We ran PET-OMAD-S (machine-learned potential) on zinc-blende GaAs (F-43m) (+2.4% uniaxial strain along [110], other dimensions held) and found that its lowest Γ-point phonon frequency excluding acoustic modes (imaginary reported as negative) is 244.1 cm⁻¹.
We ran r2SCAN meta-GGA on LiPmCu2As2 (P-3m1) and found that its mass density is 7.02 g cm⁻³, its formation energy with respect to competing phases is -20 meV/atom and its DOS(E_F) is 0.06 per eV per atom.